Simulation summary

Q: What does r²SCAN give for Pd4Al3Si (space group R3)?
A: The magnetic moment is 0.00 μB/formula unit.

Task: estimate the r2SCAN+rVV10 result for zinc-blende manganese monotelluride.
Answer: magnetic moment per formula unit 0.00 μB

Task: estimate the r²SCAN result for Ba2Ti2O5 (space group P4/mmm).
Answer: total magnetic moment per formula unit 0.00 μB

Task: estimate the r²SCAN result for MgNi5 (space group Cmmm).
Answer: net moment 2.71 μB per formula unit

Q: What does r²SCAN give for BeCoSiO4 (space group I212121)?
A: The net magnetic moment is 0.00 μB per formula unit.

Task: estimate the r²SCAN result for NaSrSb (space group P4/nmm).
Answer: net moment 0.00 μB per formula unit

Task: estimate the WC result for B2 MnRh (remark: other calculations of this phase find no net moment).
Answer: net magnetic moment 4.02 μB per formula unit

Task: estimate the r²SCAN result for TbAu2Ga7 (space group I4/mmm) (remark: 4f moments left out).
Answer: net magnetic moment 0.00 μB per formula unit

Q: What does r2SCAN+U give for Tl2Ni3F8 (space group C2/m)?
A: The magnetic moment is 6.00 μB/formula unit.

Q: What does PBE0 give for sodium perchlorate (space group P-43m)?
A: The net moment is 0.00 μB per formula unit.

Task: estimate the r2SCANh result for Bi3AlO6 (space group P1).
Answer: net moment 0.00 μB per formula unit

Task: estimate the r2SCAN+rVV10 result for SrCaSe2 (space group R-3m).
Answer: magnetic moment 0.00 μB per formula unit

Task: estimate the r²SCAN result for La2Cu4Zn5 (space group Fmmm).
Answer: net magnetic moment per formula unit 0.00 μB

Q: What does r²SCAN give for LiBa2AlSi2 (space group Ibam)?
A: The net moment per formula unit is 0.00 μB.

Task: estimate the PBE+U result for weberite Na2CoFeF7 (space group Imma) (remark: another spin order may be lower).
Answer: total magnetic moment 2.00 μB/formula unit

Task: estimate the rev-vdW-DF2 result for CN2S2Cl2 (space group Pbca).
Answer: net magnetic moment 0.00 μB/formula unit

Task: estimate the GGA-PBE result for Cr3VN4 (space group P-6m2).
Answer: net moment 0.46 μB/formula unit

Task: estimate the r²SCAN result for Mn2IrCo2CuAl2 (space group P-4m2) (remark: another spin order may be lower).
Answer: magnetic moment 9.84 μB/formula unit

Task: estimate the GGA-PBE result for Cs2MoCl3Br3 (space group R3m) (remark: another spin order may be lower).
Answer: total magnetic moment per formula unit 2.00 μB

Q: What does r²SCAN give for NpCoGe (space group P-1)?
A: The total magnetic moment is 2.65 μB per formula unit.

Task: estimate the r²SCAN result for AuSnBi (space group F-43m).
Answer: magnetic moment 0.00 μB per formula unit

Q: What does HSE give for Sr3Bi2S5F2 (space group Imm2)?
A: The magnetic moment is 0.00 μB/formula unit.

Q: What does r²SCAN give for Eu4H9 (space group I4/mmm)?
A: The total spin moment is 26.97 μB per formula unit.

Task: estimate the HSE result for alpha-calcium zinc phosphate.
Answer: total spin moment per formula unit 0.00 μB